According to r2SCAN, HMgPd₃ (Pm3̄m, cubic) has a r2SCAN electron-phonon resistivity at 300 K in the lowest-resistivity direction of 29.09 μΩ·cm, a r2SCAN electrical resistivity anisotropy ratio (max/min) of 1, a Ziman resistivity ρe-ph at T = 77 K (r²SCAN) of 2.81 μΩ·cm, a temperature coefficient of the phonon-limited resistivity at 300 K in r2SCAN of 0.451 % per K, a Drude relaxation time at 300 K (r2SCAN) of 5.9 fs and a ħω_p (r²SCAN) of 5.32 eV. At the r2SCAN level, CdO₆Sr₂U (P2₁/c, monoclinic) shows a magnetic moment per atom of 0.00 Bohr magnetons per atom. According to r2SCAN, OPaS (P4/nmm, tetragonal) has a magnetic moment per atom of 0.00 Bohr magnetons per atom. At the PBEsol level, L12 Pd₃Sn (Pm3̄m, cubic) shows a VRH shear modulus G of 67.36 GPa, an isotropic Young's modulus in the Voigt–Reuss–Hill (VRH) scheme of 179.6 GPa, a C11 of 246.2 GPa, a C12 of 145.7 GPa, a C44 of 81.94 GPa and a Voigt-Reuss-Hill Poisson ratio ν_VRH of 0.333. At the r2SCAN level, O₃SrW (Pm3̄m, cubic) shows an enthalpy of formation of -2.57 eV/atom. As measured, ZrN (Fm-3m) has a formation enthalpy of -87 kcal/mol (298 K). According to PET-MAD-S 1.6 (machine-learned potential), B1 zirconium nitride has an enthalpy of formation of -1.98 eV/atom. At the r2SCAN level, AlBO₄Sr (P2₁2₁2₁, orthorhombic) shows an atomic volume of 11.4 A^3/atom. At the PBE+D3 level, niobium dioxide chloride (Pnma, orthorhombic) (remark: without LO-TO splitting) shows a maximum zone-center phonon frequency (no LO-TO splitting) of 723 cm^-1.